tetragonal Ca2MnPt4Ga3 in P-4m2 was studied in DFT (r2SCAN), where its magnetic moment equals 0.0 μB per atom.
tetragonal Sc2SbN in P4/nmm was studied in DFT (r2SCAN), where its states at Fermi level with spin-orbit coupling equals 0.10 per eV per atom.
monoclinic Sr2Au5Sn2 in C2/m was studied in DFT (r2SCAN), where its elastic constant (C11) equals 78.8 GPa, its elastic constant (C12) equals 36.6 GPa, its elastic constant (C13) equals 52.7 GPa, its elastic constant (C22) equals 88.5 GPa, its elastic constant (C23) equals 53.9 GPa and its elastic constant (C33) equals 95.7 GPa.
Within HSE12, hexagonal Hf4C2SiGe in P-6m2 is found to have a density of states within about 0.4 eV of the Fermi level of 0.289 states/eV per atom.
monoclinic LaBiO4 in C2/c was studied in r2SCAN+D4, where its electron effective mass equals 0.43 electron masses.
monoclinic Ca3Sc2NpN6 in C2/m was studied in DFT (r2SCAN), where its theoretical least direct gap equals 1.65 eV and its theoretical band gap with spin-orbit coupling equals 1.50 eV.
tetragonal Li2EuGeS4 in I-42m was studied in DFT (r2SCAN), where its highest phonon frequency equals 444 cm-1, its highest longitudinal phonon frequency at gamma equals 444 cm-1, its mean phonon frequency equals 231 cm-1, its Debye temperature of the mean phonon frequency equals 442 K, its widest phonon gap equals 72 cm-1 and its zero point energy equals 42.9 meV/atom.
trigonal Y3SbP2 in P-3m1 was studied in DFT (r2SCAN), where its elastic constant (C11) equals 140 GPa, its elastic constant (C12) equals 40.7 GPa, its elastic constant (C13) equals 55.9 GPa, its elastic constant (C33) equals 139 GPa, its elastic constant (C44) equals 67.7 GPa and its elastic constant (C14) equals 17.9 GPa.
Within r2SCAN+rVV10, Pt2VS6 in P-1 is found to have a rms displacement at 298 K (Pt, a) of 0.105 Å, a rms displacement at 298 K (Pt, b) of 0.068 Å, a rms displacement at 298 K (Pt, c) of 0.072 Å, a rms displacement at 298 K (V, a) of 0.122 Å, a rms displacement at 298 K (V, b) of 0.115 Å and a rms displacement at 298 K (V, c) of 0.084 Å.
Within r2SCAN+rVV10 with HSE06 band edges, R3m MoS2(0001) on Pbcm PbO(100) is found to have a valence offset (film less substrate) of 0.07 eV and a conduction offset (film less substrate) of -1.41 eV.
Within r2SCAN+rVV10, monoclinic CsAlP2SeS6 in C2 is found to have a formation energy of -0.8 eV per atom.
orthorhombic Hf2Fe5B4 in Fmmm was studied in r2SCAN + SOC, where its orbital moments (spins along c, Hf) equals -0.007 μB.
monoclinic Lu2Hf2O7 in C2/m was studied in DFT (r2SCAN), where its formation energy equals -3.7 eV per atom.
P-type carriers in hexagonal Sr4Zn3F14 in P-62m was studied in HSE06 + SOC (remark: The holes are so heavy that they may hop rather than move in bands, which the calculation assumes), where its Seebeck coefficient at 900 K (doping 1e+18 per cm³) equals 862 μV/K, its Seebeck coefficient at 900 K (doping 1e+19 per cm³) equals 664 μV/K, its Seebeck coefficient at 900 K (doping 1e+20 per cm³) equals 465 μV/K and its Seebeck coefficient at 900 K (doping 1e+21 per cm³) equals 264 μV/K.
SrLaN4 in C2 was studied in DFT (r2SCAN), where its lattice constant a equals 6.685 Å, its lattice constant b equals 4.122 Å, its lattice constant c equals 6.712 Å, its density equals 5.223 g/cm³, its mean distance to the nearest neighbour equals 1.649 Å and its β of the conventional cell equals 103.8 °.
BaRhBiSb in Cmcm was studied in r2SCAN+rVV10, where its quadrupole coupling size (Sb) equals 222 MHz and its highest NQR line (Sb) equals 66.4 MHz.
Within r2SCAN+rVV10, CdZn3Te4 in P-43m is found to have a bulk modulus of 49 GPa.
tetragonal Y5AlSi2 in I4/mcm was studied in DFT (r2SCAN), where its electrons outside the atoms per formula unit equals 0.05.
Within r2SCAN+rVV10, hexagonal Ba3SbBO3 in P63/mmc (at 600 kelvin) is found to have a lattice thermal conductivity within one 100 nm grain (a) of 0.96 W/(m K), a lattice thermal conductivity within one 100 nm grain (b) of 0.96 W/(m K) and a lattice thermal conductivity within one 100 nm grain (c) of 0.81 W/(m K).
Within DFT (r2SCAN), hexagonal MnFe3 in P63/mmc is found to have a magnetic moment of 0.8 μB per atom.
Within DFT-PBEsol, cubic K2SF6 in Fm-3m is found to have a lowest optical phonon at the zone centre (negative if imaginary) of 26.02 cm⁻¹, a mean electronic relative permittivity of 2.305, a long-wavelength refractive index (mean over directions) of 1.518 and a birefringence (extraordinary less ordinary index) of 0.000.
tetragonal La2MgPd4As3 in P-4m2 was studied in DFT (r2SCAN), where its permittivity at 633 nm (ε1) equals 2.7 and its permittivity at 633 nm (ε2) equals 14.
tetragonal Ti5VAu2 in P-4m2 was studied in DFT (r2SCAN), where its sizes of spin moments (with spin-orbit coupling, V) equals 1.63 μB.
Within DFT-PBEsol, monoclinic InGa2AlP4 in C2/m is found to have a theoretical band gap of 0.0 eV.